| crystal | symmetry | case | measured | theory | remark | calculated VBM–CBM gap [eV] |
|---|---|---|---|---|---|---|
| Nb₂TaCN₂ | P3̄m1 | - | - | LDA (VWN) | - | 0.00 |
| BiCa₃P | Pnma | - | - | HSE | - | 1.45 |
| AgY₂Mg | P4/mmm | - | - | GGA-PBEsol | - | 0.00 |
| In₇P₅As₂ | R3m | - | - | GW (G0W0 from r2SCAN) | - | 0.81 |
| SrMn2As2 | P-3m1 | - | - | LAK | - | 0.77 |
| Sc2InAlN4 | P2/m | +3.6% uniaxial strain along [100] | - | evGW0@PBEsol | - | 2.79 |
| Ga₄NiGdGe₂ | R3̄m | - | - | GGA-PBEsol | - | 0.00 |
| Na₂K₃Br₅ | I4/mmm | with the lattice vectors of K₃In₂Br₅ | - | evGW@r2SCAN | - | 7.24 |
| ZnPtBa(112̄0) surface | P6̄m2 | 13.2 Å thick layer | - | HSE | - | 0.00 |
| CuNi | Pm3̄m | with the lattice vectors of IrCu | - | r²SCAN | - | 0.00 |
| Nb₃Sr₄LiO₁₂ | Im3̄m | - | - | HSE | - | 4.00 |
| LiBi2PdO6 | R3 | - | - | HSE | - | 1.16 |
| ν-DyBO₃ | - | - | - | HSE | 4f levels left out | 7.27 |
| InPt₂IrBa₈ | P2/m | - | - | r²SCAN | - | 0.00 |
| MoZn₂O₄ | C2/c | uniaxial strain ε = +1.2% along [010] | - | GGA-PBEsol | - | 0.62 |
| Ag5Se | P-62m | - | - | WC | - | 0.00 |
| SmNaCl₄ | P1̄ | - | - | HSE | 4f levels left out | 5.70 |
| KRbS | Pnma | - | - | HSE | - | 3.30 |
| α-AgGaO2 | R-3m | - | band gap = 2.38 eV (α, delafossite) | QSGW | - | 2.86 |
| Ir₇W | Fm3̄m | - | - | r²SCAN | - | 0.00 |
| Sn₂Ga | C2/m | - | - | HSE | - | 0.00 |
| GdNiSb | F-43m | - | - | HSE | - | 0.50 |
| LiSn(NH2)3 | P21/c | - | - | r2SCAN+rVV10 | - | 3.13 |
| CuAl(Te₀.₃₇₅Se₀.₆₂₅)₂ | I4̄2d | random mixed crystal | - | HSE | - | 2.03 |